1. monoclinic MoZrO4 (C2/m): r²SCAN+U Zr a-axis RMS displacement at 298 K 0.064 Å, Zr rms displacement from equilibrium along b, ⟨u_b²⟩^(1/2), at 298 K 0.083 Å, r.m.s. amplitude of thermal vibration of Zr along the c-axis at T = 298 K 0.056 Å, Mo a-axis RMS displacement at 298 K 0.058 Å, Mo rms displacement from equilibrium along b, ⟨u_b²⟩^(1/2), at 298 K 0.057 Å, r.m.s. amplitude of thermal vibration of Mo along the c-axis at T = 298 K 0.052 Å
2. monoclinic RbZnH2Se2O6Cl (P2/c), O monovacancy, Wyckoff position 4g (0.03, 0.22, 0.93): r²SCAN with HSE06 band edges (remark: further charges may be stable) number of unpaired spins in charge state +2 0.00, number of unpaired spins in charge state +1 1, number of unpaired spins in charge state 0 0.00
3. 1T-TiS2 (P-3m1), n-type carriers: HSE06 + SOC Seebeck coefficient (1e+18 cm⁻³ doping, 600 K) -438 uV/K, Seebeck coefficient (1e+19 cm⁻³ doping, 600 K) -478 uV/K, Seebeck coefficient (1e+20 cm⁻³ doping, 600 K) -288 uV/K, Seebeck coefficient (1e+21 cm⁻³ doping, 600 K) -127 uV/K
4. single-layer antimonene contacted by NiAl (110): r²SCAN+rVV10 with HSE06 band edges (remark: this method failed a lab check: a barrier's change between two contacts, against spectra) Ec − EF at the interface 0.655 eV, EF − Ev at the interface 0.814 eV
5. trigonal Ge6SSe3Te2 (P3m1), substitutional Bi on the Te site (site 2 of 2), site fraction 1/6: r²SCAN ΔE_sub 1.0 eV
6. HfZrS (P3m1): HSE06 calculated VBM–CBM gap 0.0 eV
7. monoclinic Ga2MgBr4 (C2/m): r²SCAN+rVV10 heat of formation -1.0 eV atom⁻¹
8. triclinic PdSb2F12 (P-1): r²SCAN+rVV10 4d-projected electron count per Pd site in the occupied bands 8.4, centroid of the occupied Pd 4d PDOS (E_VBM = 0) -1.42 eV, 5s-projected electron count per Sb site in the occupied bands 0.6, centroid of the occupied Sb 5s PDOS (E_VBM = 0) -9.51 eV, 5p-projected electron count per Sb site in the occupied bands 0.8, centroid of the occupied Sb 5p PDOS (E_VBM = 0) -6.13 eV